First-principles data

| Formula | Space group | Functional | Remark | Result |
|---|---|---|---|---|
| monoclinic CrRuCl6 | C2 | r2SCAN+U+rVV10 | - | unit-cell volume 355.7 Å³; number of formula units Z 2 |
| ScFeGe2 | Pbam | r2SCAN | - | unit-cell volume (Z = 12) 753.6 Å³; volume per atom 15.70 Å³ |
| monoclinic DyI2Cl | C2/m | r2SCAN+rVV10 | - | cell volume (Z = 4) 635.0 Å³; volume per atom 39.69 Å³ |
| monoclinic AuCu4Al5 | Cm | EAM (force field) | doubtful: it relaxed to a cell whose proportions differ from the given one's by over 8% | conventional cell volume (Z = 2) 318.1 Å³ |
| monoclinic Be2Zn2SeTe3 | Cm | r2SCAN | - | cell volume V 383.9 Å³; number of formula units Z 2 |
| hexagonal PdCu6Ge | P-6m2 | r2SCAN | - | cell volume (8 atoms) 98.86 Å³ |
| cubic InTeCl | P2_13 | r2SCAN+rVV10 | - | volume of the unit cell 387.6 Å³; number of formula units Z 4; volume per atom 32.30 Å³ |
| orthorhombic Sr2MnIF5 | Immm | HSE06 | - | cell volume V (Z = 2) 321.3 Å³ |
| monoclinic YTiO3F | C2/m | r2SCAN | - | unit cell volume 325.2 Å³; number of atoms in the cell 24; volume per atom 13.55 Å³ |
| Ba2AgO2I | R-3m | PBEsol | - | cell volume V (hexagonal axes) 499.3 Å³; number of formula units Z 3 |
| M'-YTaO4 | P2/c | PBE | - | conventional cell volume 149.7 Å³; number of formula units Z 2; volume per atom 12.47 Å³ |
| orthorhombic PaTe5 | Cmcm | vdW-DF-cx | - | conventional cell volume (24 atoms) 728.6 Å³ |
| orthorhombic ZnGeP2 | Fdd2 | HSE06 | - | volume of the unit cell 642.1 Å³; number of formula units Z 8 |
| PbLuMn2Te8 | P4mm | r2SCAN+rVV10 | - | volume of the unit cell (Z = 1) 374.6 Å³ |
| AlB2-type CrB2 | P6/mmm | r2SCAN | - | unit cell volume (Z = 1) 23.51 Å³ |
| tetragonal InAl2BN4 | P-42m | SCAN | - | unit cell volume 81.66 Å³; number of formula units Z 1 |
| orthorhombic Ca3Pd | Pnma | MACE-MPA-0 (machine-learned potential) | - | unit cell volume 508.4 Å³; number of formula units Z 4 |
| orthorhombic InB2P3 | Imm2 | PBEsol | - | unit cell volume 181.3 Å³; number of atoms in the cell 12; volume per atom 15.11 Å³ |
| Cu3BiTe4 | P-43m | r2SCAN | - | volume of the conventional unit cell (Z = 1) 229.5 Å³; volume per atom 28.68 Å³ |
| orthorhombic B4Se4Cl3F | Amm2 | SevenNet-l3i5+D3(BJ) (machine-learned potential) | - | volume of the unit cell (24 atoms) 584.6 Å³; volume per atom 24.36 Å³ |
| rhombohedral CsTl2YI6 | R3 | r2SCAN+rVV10 | - | unit cell volume (hexagonal axes, 30 atoms) 1443 Å³ |
| tetragonal Li3Ru2ZnP3 | P4/nmm | r2SCAN | - | cell volume V (Z = 2) 279.9 Å³ |
| TaRu2In | Fm-3m | PBEsol | - | unit-cell volume 250.1 Å³; number of formula units Z 4 |
| IrTe2 | P-3m1 | r2SCAN+D4 | - | conventional cell volume (Z = 1) 73.23 Å³; volume per atom 24.41 Å³ |
| orthorhombic ZrWB4 | Immm | HSE06 | - | unit-cell volume (Z = 2) 111.5 Å³ |
| NpBr3 | P63/m | PBEsol | - | cell volume V (8 atoms) 228.6 Å³ |
| cubic PaTc2Ga | Fm-3m | r2SCAN | - | cell volume V (Z = 4) 271.7 Å³; volume per atom 16.98 Å³ |
| orthorhombic PrNiGe2 | Cmcm | r2SCAN | - | unit cell volume (Z = 4) 301.1 Å³; volume per atom 18.82 Å³ |
| triclinic Ti(N3)Cl3 | P-1 | r2SCAN+D4 | - | unit cell volume (Z = 2) 285.5 Å³ |
| fcc Cu | - | SevenNet-l3i5 (machine-learned potential) | - | unit cell volume 47.16 Å³; number of atoms in the cell 4 |
| Ba2SmInSe5 | Cmc21 | SCAN | - | unit cell volume 1103 Å³; number of atoms in the cell 36 |
| hexagonal V2InC | P6_3/mmc | r2SCAN | - | volume of the unit cell 105.9 Å³; number of atoms in the cell 8; volume per atom 13.24 Å³ |